DFT results

* orthorhombic AsBi2Mg4O12P in Amm2: GGA-PBEsol unit cell volume 508.6 Å³, number of formula units Z 2, volume per atom 12.71 Å³
* orthorhombic CsMn4S3Sb in Cmcm: HSE06 unit cell volume 1173 Å³, number of formula units Z 4, volume per atom 32.59 Å³
* monoclinic B3InSb4 in Cm: r²SCAN unit cell volume 349.3 Å³, number of atoms in the cell 16
* orthorhombic ordered Hf0.5Ti0.5VO4 in Cmmm: MACE-MPA-0 (machine-learned potential) unit cell volume (24 atoms) 266.1 Å³
* hexagonal copper(II) selenide in P63mc: GGA-PBEsol volume of the unit cell 78.61 Å³, number of formula units Z 2
* tetragonal Ge3Ru4V in I4/mmm: GGA-PBEsol cell volume 214.0 Å³, number of atoms in the cell 16
* trigonal CdHgMgS3 in P3m1: PET-OMAD-S (machine-learned potential) conventional cell volume (6 atoms) 145.0 Å³, volume per atom 24.16 Å³
* tetragonal AuCu3Pt2 in P4/mmm: HSE06 volume of the unit cell (Z = 1) 83.25 Å³
* YCuSe2 in Pnma: GGA-PBEsol volume of the conventional unit cell (16 atoms) 360.2 Å³, volume per atom 22.51 Å³
* orthorhombic Ge3LaPd5 in Cmcm: r²SCAN conventional cell volume 652.0 Å³, number of formula units Z 4
* Co2Si in Fm-3m: GGA-PBEsol volume of the conventional unit cell (12 atoms) 141.5 Å³, volume per atom 11.79 Å³
* V4CrMn3 in P4/mmm: GGA-PBEsol cell volume V (Z = 1) 92.37 Å³